When Ag2HgSnSe2S2 (Fmm2, #42) is calculated with r²SCAN + spin-orbit coupling (remark: The undoped crystal's own electrons and holes change the coefficient by 10 μV/K or more up to 10¹⁹ per cm³ at 300 K, up to 10²⁰ at 600 K and up to 10²⁰ at 900 K, and the second set's often at heavier doping and lower temperature too. Those values, of which some even have their sign reversed, hang on the gap, and on giving electrons and holes the same relaxation time. r2SCAN usually makes a gap too narrow. HSE06 gives these bands a gap of 0.59 eV), the undoped Seebeck coefficient (c, 300 K) is -101 μV/K, the undoped Seebeck coefficient (c, 600 K) is -85 μV/K and the undoped Seebeck coefficient (c, 900 K) is -78 μV/K.
When BaAg2Te2 (P-1, #2) is calculated with r²SCAN+rVV10, the electron mass (at 28° from [101]) is 0.16 m_e, the electron mass (at 12° from [10−1]) is 0.21 m_e and the electron mass (at 4° from b) is 0.29 m_e.
We ran r²SCAN+rVV10 on InZrI3 (P-31m, #162) and found that its calculated band gap is 0.9 eV.
When orthorhombic AuSn4(010) covered by cubic TiN(100), lattice match 3 is calculated with r²SCAN+rVV10, the work of separation is 0.914 J/m², the shortest distance across is 2.28 Å and the contact potential is -1.45 eV.
We ran DFT (r2SCAN) on Cu16CoMo7O32 (P1, #1) and found that its shear modulus is 18 GPa and its Young's modulus is 48 GPa.
When lead(II) arsenite (PbAs2O4) (P21/c, #14) is calculated with DFT (r2SCAN), the electron mass (along b) is 0.65 m_e, the electron mass (at 17° from a) is 0.85 m_e and the electron mass (at 17° from the normal to the ab plane) is 2.1 m_e.
We ran HSE06 + spin-orbit coupling on p-type carriers in calcium triphosphide (CaP3) (P-1, #2) and found that its Seebeck coefficient at 900 K (doping 1e+18 per cm³) is -30 μV/K, its Seebeck coefficient at 900 K (doping 1e+19 per cm³) is 234 μV/K, its Seebeck coefficient at 900 K (doping 1e+20 per cm³) is 219 μV/K and its Seebeck coefficient at 900 K (doping 1e+21 per cm³) is 80 μV/K.
When AgBiS2 (R-3m) is calculated with DFT (r2SCAN), the bulk over shear modulus is 3.71, the longitudinal sound speed is 3.60 km/s, the transverse sound speed is 1.60 km/s, the mean sound speed is 1.81 km/s, the Debye temperature is 192 K and the minimum lattice thermal conductivity is 0.48 W/(m K). Experiment gives AgBiS2 (cation-disordered rock salt cubic, Fm-3m) a longitudinal speed of sound of 3047 m/s and a transverse speed of sound of 1476 m/s, or 1.476 km/s.
When KNbSiO5 (C2/c, #15) is calculated with DFT (r2SCAN), the hole mass (at 18° from the normal to the bc plane) is 2.2 m_e, the hole mass (at 18° from c) is 5.3 m_e and the hole mass (along b) is 7.0 m_e.
We ran DFT (r2SCAN) on PdPbBi (I4mm) and found that its volume is 25 Å³ per atom.
When ScPd5Al (P4/mmm, #123) is calculated with DFT (r2SCAN), the resistivity times mean free path along worst axis is 16.9 ×10⁻¹⁶ Ω m².
When YNiCu (Pmma, #51) (+1% (100) biaxial strain) is calculated with DFT (PBEsol), the volume is 17 Å³ per atom.
We ran r²SCAN+rVV10 shifted to the HSE06 gap on C10H12I2N2 (P-1, #2) and found that its refractive index at 589 nm (nearly perpendicular to the bc plane) is 1.77, its refractive index at 589 nm (at 30° from c) is 2.00 and its refractive index at 589 nm (at 8° from b) is 2.14.
When a (110)-oriented surface of ZrCuZn2 (Fm-3m, #225) is calculated with DFT (r2SCAN), the work function is 4.2 eV.
When InGaSb2 (I-42d) is calculated with r²SCAN + spin-orbit coupling (remark: The undoped crystal's own electrons and holes change the coefficient by 10 μV/K or more up to 10¹⁸ per cm³ at 300 K, up to 10¹⁹ at 600 K and up to 10¹⁹ at 900 K, and the second set's often at heavier doping and lower temperature too. Those values, of which some even have their sign reversed, hang on the gap, and on giving electrons and holes the same relaxation time. r2SCAN usually makes a gap too narrow. HSE06 gives these bands a gap of 0.39 eV), the undoped Seebeck coefficient with scattering by density of states (300 K) is -92 μV/K, the undoped Seebeck coefficient with scattering by density of states (600 K) is -40 μV/K and the undoped Seebeck coefficient with scattering by density of states (900 K) is -33 μV/K.
When CrFe4Pd15 (P4/mmm, #123) is calculated with DFT (r2SCAN), the states at the Fermi level is 0.65 per eV per atom.